Formula & Symmetry & Method & Cell volume V (hexagonal axes, Z = 3) [Å³] & Volume per atom [Å³] \\
\hline
BiSbTe3 & R3m & r²SCAN+rVV10 & 509.4 & 33.96 \\